| compound | space group | system | functional | remark | result |
|---|---|---|---|---|---|
| FePt5 | P-62m, #189 | Ni-for-Fe substitution, site fraction 1/6 | DFT-PBEsol | - | density of states within about 0.4 eV of the Fermi level 1.185 states/eV per atom; spin polarisation near the Fermi level -9.54 %; net spin moment of the cell 26.74 μB; largest spin moment on one atom 3.276 μB |
| TaRuNiCu | P-1, #2 | - | DFT-PBEsol | - | density of states within about 0.4 eV of the Fermi level 0.354 states/eV per atom; highest zone-centre vibration of the computed cell 261.8 cm⁻¹ |
| Mg2Cu3Zn | P6_3/mmc, #194 | neutral antisite Mg on the Zn sublattice, 36-site supercell | DFT-PBEsol | - | density of states within about 0.4 eV of the Fermi level 0.342 states/eV per atom |
| YRh4Si6 | I-42m, #121 | - | DFT-PBEsol | - | density of states within about 0.4 eV of the Fermi level 0.321 states/eV per atom |
| RuPt4Pd3 | I4/mmm, #139 | neutral C interstitial, 32-site supercell | HSEsol | - | density of states within about 0.4 eV of the Fermi level 0.968 states/eV per atom |
| 3R-TaSe2 | R3m | - | DFT-PBEsol | - | density of states within about 0.4 eV of the Fermi level 0.657 states/eV per atom |
| Nb4Co3Ir5 | P2/m | - | DFT-HSE06 | - | density of states within about 0.4 eV of the Fermi level 0.595 states/eV per atom; spin polarisation near the Fermi level -6.49 %; largest spin moment on one atom 2.157 μB |
| Sc2Pt5Ge | Pbam, #55 | - | DFT-r2SCAN | - | density of states within about 0.4 eV of the Fermi level 0.544 states/eV per atom |
| WMo2TaO8 | P2/m, #10 | - | WC | - | density of states within about 0.4 eV of the Fermi level 0.431 states/eV per atom |
| Ti2Rh | I4/mmm, #139 | Nb-for-Ti substitution, x_Nb = 10% | optB88-vdW | - | density of states within about 0.4 eV of the Fermi level 0.676 states/eV per atom |
| MnIn2GeO6 | R3, #146 | neutral antisite In on the Mn sublattice, 40-site supercell | DFT-PBEsol | doubtful: the moment doesn't fit the electron count, so bands are partly filled on this k-mesh | density of states within about 0.4 eV of the Fermi level 0.039 states/eV per atom; spin polarisation near the Fermi level -10.98 %; net spin moment of the cell 14.94 μB; largest spin moment on one atom 4.132 μB |
| Ta5Nb2MoC8 | C2/m, #12 | Bi-for-Ta substitution (site 1 of 4), site fraction 1/10 | DFT-HSE06 | - | density of states within about 0.4 eV of the Fermi level 0.283 states/eV per atom |
| AgGaSn2 | P4/mmm, #123 | - | HISS | - | density of states within about 0.4 eV of the Fermi level 0.311 states/eV per atom |
| TaW3SSe7 | Pm, #6 | - | r2SCAN+rVV10 | - | density of states within about 0.4 eV of the Fermi level 0.252 states/eV per atom |
| HfTa2Pt2S10 | P-1, #2 | neutral Hf self-interstitial, 30-site supercell | r2SCAN+D3(BJ)+SOC | - | density of states within about 0.4 eV of the Fermi level 0.257 states/eV per atom |
| RuAl5 | I4/mcm | Si substituting for Al (2-fold site), 10% Si | DFT-HSE06 | - | density of states within about 0.4 eV of the Fermi level 0.307 states/eV per atom |